DFT results

Cs2Ca(CO3)2 [R-3m, No. 166] / DFT (r2SCAN) / atomic volume: 16.5 A^3/atom
MoWAl [I4mm] / DFT (r2SCAN) / atomic volume: 15.5 A^3/atom